1. Ta$_3$VP$_6$O$_{24}$ (P1): DFT-HSE06 largest unsigned sphere-projected magnetic moment among vanadium sites 1.56 μB